With r2SCAN, for the best-conducting or the mean polarisation, we obtain for Ag₃Al₄ (No. 166) (wavelength: 1064, thickness: 10) an energy ħω_pl of the lowest plasma resonance (highest-conductivity or mean polarisation) of 11.56 eV.
Calculations on BaScSi (No. 129) (wavelength: 633, thickness: 10) with r2SCAN+rVV10, for the best-conducting or the mean polarisation (remark: above a zero of ε1 at 0.56 eV that is too damped to count) yield an energy ħω_pl of the lowest plasma resonance (highest-conductivity or mean polarisation) of 11.74 eV.
Calculations on Heusler AlCo₂V with r2SCAN, for the best-conducting or the mean polarisation (remark: above a zero of ε1 at 0.41 eV that is too damped to count) yield an energy ħω_pl of the lowest plasma resonance (highest-conductivity or mean polarisation) of 17.49 eV.
With r2SCAN, for the best-conducting or the mean polarisation, we obtain for In₂NbS₂ (No. 194) an energy ħω_pl of the lowest plasma resonance (highest-conductivity or mean polarisation) of 4.20 eV.
Calculations on Cu4SiAsSe4 (I-4) with r2SCAN, for the best-conducting or the mean polarisation (remark: above a zero of ε1 at 1.16 eV that is too damped to count) yield an energy ħω_pl of the lowest plasma resonance (highest-conductivity or mean polarisation) of 17.08 eV.
Calculations on HfISe (No. 131) with r2SCAN, for the best-conducting or the mean polarisation (remark: above a zero of ε1 at 1.61 eV that is too damped to count) yield an energy ħω_pl of the lowest plasma resonance (highest-conductivity or mean polarisation) of 7.27 eV.
With r2SCAN+rVV10, for the best-conducting or the mean polarisation, we obtain for InSb₆Sn₅ (No. 156) (remark: above a zero of ε1 at 0.59 eV that is too damped to count) an energy ħω_pl of the lowest plasma resonance (highest-conductivity or mean polarisation) of 14.39 eV.